BCa$_3$O$_3$Sb [P6$_3$/mmc] was studied in r2SCAN, at 300 K with vibrations, where its vibrationally corrected r²SCAN volume at 300 K equals 18.50 A^3/atom.

Within r2SCAN with HSE06 band edges, the Mg$_{\mathrm{Sc}}$ defect in ordered Sc$_{0.25}$Ga$_{0.75}$N [Cm] (remark: further charges may be stable) is found to have a zero-phonon transition energy for electron capture by the q = 0 defect of 2.62 eV, a structural relaxation energy after a defect of charge 0 captures an electron of 0.49 eV, an avg. phonon energy (e⁻ capture at q = 0) of 62 meV, a lower bound to the Huang-Rhys S factor for electron capture at a centre in charge state 0 of 7.9, a classical ΔE$_b$ for nonradiative electron capture at charge 0 of 2.31 eV and a luminescence band maximum for radiative capture of an electron by the defect with charge 0 of 2.13 eV.